Calculated properties

Task: estimate the r²SCAN result for cesium strontium silicide (Cs2Sr3Si8) [No. 166].
Answer: conventional cell volume (hexagonal axes) 1453 Å³ and number of formula units Z 3